First-principles data

With r²SCAN, we obtain for SrGeRuO5 (C2/c) a cell volume (Z = 4) of 410.9 Å³. With r2SCAN+D3(BJ), we obtain for trigonal Hf4Se4Te3S (P3m1, no. 156) a unit-cell volume of 327.9 Å³, a number of formula units Z of 1 and a volume per atom of 27.32 Å³. With PBEsol, we obtain for cubic CsCdCl3 (Pm-3m) a unit cell volume of 140.5 Å³ and a number of atoms in the cell of 5. With PBEsol, we obtain for rhombohedral Nb2AgC (R-3m, no. 166) a volume of the unit cell (hexagonal axes, Z = 3) of 177.7 Å³. With PBEsol, we obtain for Pd5GeP (P4/mmm) a unit cell volume of 102.1 Å³ and a number of atoms in the cell of 7. Calculations on trigonal Pd3AuInSn (P3m1, no. 156) with r²SCAN yield a unit cell volume (Z = 1) of 102.6 Å³ and a volume per atom of 17.10 Å³. With PBE, we obtain for orthorhombic HoMo2Fe10 (Immm, no. 71) a volume of the conventional unit cell (Z = 2) of 342.9 Å³ and a volume per atom of 13.19 Å³. With HSE06, we obtain for tetragonal TaW4 (I4/m, no. 87) a cell volume V of 161.7 Å³, a number of atoms in the cell of 10 and a volume per atom of 16.17 Å³. With r2SCAN+D3, we obtain for orthorhombic Br (bromine) (Immm, no. 71) a cell volume of 60.46 Å³, a number of atoms in the cell of 2 and a volume per atom of 30.23 Å³. With vdW-DF-cx, we obtain for rhombohedral lithium niobate (R3c, no. 161) a volume of the unit cell (hexagonal axes, 30 atoms) of 318.0 Å³ and a volume per atom of 10.60 Å³. Calculations on K3Bi3USe8 (R-3m) with r2SCAN+rVV10 yield a volume of the conventional unit cell (hexagonal axes) of 1429 Å³ and a number of formula units Z of 3. Calculations on tetragonal KTaN2 (I-42d, no. 122) with PBEsol yield a unit-cell volume of 289.1 Å³, a number of formula units Z of 4 and a volume per atom of 18.07 Å³.